Simulation summary

We ran r2SCAN on trigonal Ga2Ni2Mn (P-3m1, #164) and found that its mean Bader basin volume (Mn) is 12.0 Å³, its mean Bader basin volume (Ni) is 13.6 Å³ and its mean Bader basin volume (Ga) is 14.8 Å³. We ran r2SCAN+rVV10 on the (001) surface of monoclinic Sb2S3 (diantimony trisulfide) (C2/m, #12) (terminated by S over Sb, from the bulk band edges) and found that its surface ionization energy is 5.9 eV. When conduction electrons in cubic GaY3C (Pm-3m, #221) is calculated with HSE06+SOC, the Seebeck coefficient at 900 K (doping 1e+18 per cm³) is -15 μV/K, the Seebeck coefficient at 900 K (doping 1e+19 per cm³) is -17 μV/K, the Seebeck coefficient at 900 K (doping 1e+20 per cm³) is -39 μV/K and the Seebeck coefficient at 900 K (doping 1e+21 per cm³) is -81 μV/K. We ran r2SCAN+rVV10 with HSE06 band edges on C incorporated on the Bi sublattice (CBi) in trigonal Bi2Mg2Ca (P-3m1, #164) (in the growth that favours it most) and found that its formation energy with Fermi level in mid gap is 2.06 eV. We ran r2SCAN+rVV10 on the (101) surface of La4SnBi2 (I-42d) (ending in half a plane of Bi over La and Bi) and found that its mean surface energy is 0.96 J/m² and its mean tensile surface stress averaged over directions is 0.4 N/m. When tetragonal Co4Cr(001) (I4/m, #87) (5.2 Å film) is calculated with r2SCAN (remark: doubtful: the cells may be in different spin or electronic states, so their differences needn't come from the stated change), the density of states within about 0.2 eV of the Fermi level is 0.813 states/eV per atom, the spin polarisation near the Fermi level is -18.47 % and the largest spin moment on one atom is 3.793 μB. We ran r2SCAN on Rh8Pt2Al (C2/m) and found that its colour CIELAB (L*) is 91, its colour CIELAB (a*) is 0.00, its colour CIELAB (b*) is 4 and its colour CIELAB (C*) is 4. We ran r2SCAN on monoclinic PdNi3Ti2ZrAs4 (Pm, #6) and found that its field gradient Vzz (Zr) is -2.48 ×10²¹ V/m², its field gradient's asymmetry (Zr) is 0.07, its quadrupole coupling size (Zr) is 10.6 MHz and its highest NQR line (Zr) is 3.17 MHz. When tetragonal SnTi2O6 (P-421m, #113) is calculated with r2SCANh, the theoretical least direct gap is 3.30 eV and the density is 5.27 g/cm³. We ran r2SCAN+rVV10 on orthorhombic GaRbSb4 (Pnma, #62) and found that its net magnetic moment is 0.0 μB/atom. We ran r2SCAN on tetragonal Sn2PdIrSc2Li2 (P-4m2, #115) and found that its quadrupole coupling size (Pd) is 9.37 MHz, its highest NQR line (Pd) is 2.81 MHz, its field gradient Vzz (Sn) is 0.98 ×10²¹ V/m² and its field gradient's asymmetry (Sn) is 0.83. When orthorhombic GaPdCe (Pnma, #62) is calculated with r2SCAN, the states at the Fermi level is 0.66 per eV per atom. We ran r2SCAN on Al at infinite dilution in orthorhombic ZnNi3La3 (Cmcm, #63) (remark: it replaces Zn) and found that its heat of solution at saturation is 0.13 eV and its change of volume is 2.8 Å³ per solute atom. We ran r2SCAN with HSE06 band edges on an In vacancy defect (VIn) in normal spinel magnesium thioindate (in the growth that favours it most) (remark: further charges may be stable) and found that its formation energy with Fermi level in mid gap is 3.03 eV. When monoclinic PbSn2Si (C2, #5) is calculated with HISS, the volume is 31 Å³/atom. We ran r2SCAN+rVV10 on monoclinic SnThTl2Te4 (P2/m, #10) and found that its electron mass (along b) is 0.51 m_e and its electron mass (along [101]) is 3.0 m_e. We ran r2SCAN on monoclinic RhPdSr2O6 (C2/m, #12) and found that its mean electron effective mass is 9.30 m_e. We ran LDA on rhombohedral Si2Al3 (R-3m, #166) and found that its volume is 15 Å³/atom. When conduction electrons in monoclinic Ga2InSb3 (Cc, #9) is calculated with r2SCAN+SOC (remark: The undoped crystal's own electrons and holes change the coefficient by 10 μV/K or more up to 10¹⁸ per cm³ at 600 K and up to 10¹⁹ at 900 K, and the second set's often at heavier doping and lower temperature too. Those values hang on the gap, and on giving electrons and holes the same relaxation time. r2SCAN usually makes a gap too narrow. HSE06 gives these bands a gap of 0.40 eV), the highest power factor over relaxation time (with a coefficient of at least 100 microvolt per K, 300 K) is 13 ×10¹⁰ W/(m K² s). When Mg3Rh4As (I4/mmm) is calculated with r2SCAN, the interband ε2 (3 eV) is 12 and the interband ε2 (5 eV) is 7.4. When rhombohedral Ag3Au2(0001) (R-3m, #166) (11.8 Å film) is calculated with r2SCAN, the work function is 4.5 eV. When tetragonal InZn2Ca5 (I4/mcm, #140) is calculated with r2SCAN, the volume is 30 Å³/atom. We ran r2SCAN+SOC on hole transport in triclinic PdTeI2 (P-1, #2) (remark: The undoped crystal's own electrons and holes change the coefficient by 10 μV/K or more up to 10¹⁸ per cm³ at 300 K, up to 10²⁰ at 600 K and up to 10²⁰ at 900 K, and the second set's often at heavier doping and lower temperature too. Those values, of which some even have their sign reversed, hang on the gap, and on giving electrons and holes the same relaxation time. r2SCAN usually makes a gap too narrow. HSE06 gives these bands a gap of 0.49 eV) and found that its Seebeck coefficient at 900 K (doping 1e+18 per cm³) is -71 μV/K, its Seebeck coefficient at 900 K (doping 1e+19 per cm³) is -46 μV/K, its Seebeck coefficient at 900 K (doping 1e+20 per cm³) is 151 μV/K and its Seebeck coefficient at 900 K (doping 1e+21 per cm³) is 134 μV/K. We ran PBEsol on Cd4HgSe2Te3 (R3m) and found that its shear modulus (Hill average) is 14.15 GPa, its Young's modulus (Hill average) is 38.40 GPa, its elastic constant C11 is 67.94 GPa, its elastic constant C12 is 35.19 GPa, its elastic constant C13 is 30.91 GPa and its elastic constant C33 is 71.55 GPa. When CuPt2F12 (P-1) is calculated with r2SCAN+rVV10, the mean on site force constant (Cu) is 263 N/m, the mean on site force constant (Pt) is 891 N/m and the mean on site force constant (F) is 162 N/m. When monoclinic Pd3Ba2As2 (P21/c, #14) is calculated with r2SCAN+rVV10, the states at the Fermi level is 0.15 per eV per atom. When N incorporated on the S sublattice (NS) in wurtzite-stannite CdCu2SiS4 (site 2a at 0 0.71 0.34, in the growth that favours it most) is calculated with r2SCAN with HSE06 band edges (remark: further charges may be stable), the formation energy with Fermi level in mid gap is 2.06 eV. When tetragonal RuSrO4(101) (I41/a, #88) (terminated by Sr over O) is calculated with r2SCAN, the moment within spheres of topmost atoms (Ru) is 0.78 μB. When orthorhombic BiLiCs2 (Cmcm, #63) is calculated with r2SCAN+SOC, the r2SCAN gap with the coupling is 0.73 eV. When an O vacancy defect (VO) in tetragonal Bi2Sr4O (I4/mmm, #139) (in the growth that favours it most) is calculated with r2SCAN+rVV10 with HSE06 band edges (remark: further charges may be stable; By its imaginary polar vibration the perfect crystal would distort at 0 K, and these numbers are for the undistorted form), the formation energy with Fermi level at valence band top (charge +2) is -0.61 eV, the formation energy with Fermi level at valence band top (charge +1) is -0.81 eV and the formation energy with Fermi level at valence band top (charge 0) is 0.31 eV. We ran r2SCAN+rVV10 on rhombohedral La8Ge3PTe4 (R-3m, #166) and found that its interband ε2 (3 eV) is 9.3 and its interband ε2 (5 eV) is 8.9. When rhombohedral SnPbTe2 (R3m, #160) (at 300 K) is calculated with r2SCAN+rVV10, the cubic forces at classical thermal displacements percent of harmonic is 25, the four phonon percent of heat carrying phonons scattering is 13 and the tunnelling percent of conductivity is 7.